Simulation summary

We ran DFT (PBEsol) on trigonal CrFeP2 (No. 164) and found that its unit-cell volume (Z = 1) is 47.52 Å³ and its volume per atom is 11.88 Å³. We ran r2SCAN meta-GGA on cubic V6OsCo (No. 200) and found that its conventional cell volume is 103.8 Å³, its number of formula units Z is 1 and its volume per atom is 12.98 Å³. When monoclinic MgSc5N6 (No. 12) is calculated with r2SCAN meta-GGA, the unit cell volume (Z = 2) is 270.7 Å³. When tetragonal Nb2Cu4AlGa (No. 123) is calculated with DFT (PBEsol), the unit cell volume is 109.3 Å³ and the number of formula units Z is 1. We ran r2SCAN meta-GGA on cubic ZrSc3Co8Al4 (No. 221) and found that its unit-cell volume (Z = 1) is 215.0 Å³ and its volume per atom is 13.44 Å³. We ran BLYP on tetragonal Ru2Al3 (No. 139) and found that its unit cell volume is 145.3 Å³ and its number of atoms in the cell is 10. When tetragonal copper manganese arsenide is calculated with r2SCAN meta-GGA, the unit cell volume is 90.60 Å³ and the number of atoms in the cell is 6. We ran r²SCAN+U on NiCoF5 (Cc) and found that its cell volume (28 atoms) is 314.7 Å³. We ran r²SCAN+U on tetragonal Na2FeF6 (No. 136) and found that its cell volume V is 238.3 Å³ and its number of formula units Z is 2. We ran GFN1-xTB (tight binding) on TaWMo2Se8 (P3m1) (remark: doubtful: it relaxed to a cell whose proportions differ from the given one's by over 8%) and found that its cell volume V is 232.2 Å³ and its number of atoms in the cell is 12. We ran r2SCAN meta-GGA on cubic Sr2RhAg (No. 225) and found that its unit cell volume is 415.2 Å³, its number of atoms in the cell is 16 and its volume per atom is 25.95 Å³. We ran r2SCAN meta-GGA on delafossite platinum cobaltate and found that its unit cell volume (hexagonal axes) is 122.9 Å³ and its number of formula units Z is 3. We ran r2SCAN meta-GGA on Pd8Ga (I4/mmm) and found that its unit cell volume (Z = 2) is 265.7 Å³. We ran r²SCAN+SOC on orthorhombic GeBi2SeTe3 (No. 44) and found that its unit cell volume (14 atoms) is 477.5 Å³ and its volume per atom is 34.10 Å³. We ran PET-OMAD-S (machine-learned potential) on tetragonal YScAs (No. 129) and found that its unit-cell volume (6 atoms) is 129.1 Å³ and its volume per atom is 21.52 Å³. When tetragonal VRh2 (No. 139) is calculated with DFT (PBEsol), the volume of the conventional unit cell (Z = 2) is 79.89 Å³. We ran PET-OMat-S (machine-learned potential) on tetragonal SrFe2As2 (Sr-122) (No. 139) and found that its unit cell volume is 183.9 Å³ and its number of formula units Z is 2. When trigonal ordered In0.125Ga0.875N (No. 156) is calculated with HSE06 hybrid DFT, the unit-cell volume (16 atoms) is 191.0 Å³. We ran r2SCAN meta-GGA on monoclinic HfSi (hafnium monosilicide) (No. 15) and found that its unit cell volume (8 atoms) is 134.9 Å³. We ran HSE12s on monoclinic AuGaSe2O8 (No. 12) and found that its volume of the conventional unit cell is 377.7 Å³, its number of formula units Z is 2 and its volume per atom is 15.74 Å³. We ran r²SCAN+D4 on trigonal AlSiCN (No. 156) and found that its unit cell volume (4 atoms) is 41.24 Å³ and its volume per atom is 10.31 Å³. When BaSiSe3 (C2/m) is calculated with r²SCAN-L, the volume of the unit cell (Z = 4) is 578.8 Å³. When triclinic AlI3Cl6 (No. 2) is calculated with r2SCAN meta-GGA, the unit cell volume (20 atoms) is 820.2 Å³. When C15 LaIr2 is calculated with BEEF-vdW, the volume of the conventional unit cell is 469.0 Å³ and the number of atoms in the cell is 24.